First-principles data

SrIrCo (Imma) was studied in DFT (PBEsol) (remark: other calculations of this phase find no net moment), where its total spin moment equals 1.41 μB per formula unit.

Within r²SCAN+rVV10, AuScHCl (Cmc21) is found to have a magnetic moment per formula unit of 0.00 μB.

Within DFT (r2SCAN), CrS (P63/mmc) (remark: not the ground state) is found to have a total spin moment of 3.98 μB per formula unit.

Within DFT (PBE), CeY2Si2 (P4/mbm) is found to have a total spin moment of 1.09 μB/formula unit.

Within DFT (PBEsol), Laves phase Ti2Ni3Si is found to have a net moment of 0.00 μB/formula unit.

Zr3VN4 (Pm-3m) was studied in DFT (PBE), where its net moment equals 0.00 μB/formula unit.

KNO2 (P21/c) was studied in DFT (r2SCAN), where its net moment equals 0.00 μB/formula unit.

Co3Pd3In2Sn2 (Pmm2) was studied in revPBE (remark: another spin order may be lower), where its magnetic moment equals 2.83 μB per formula unit.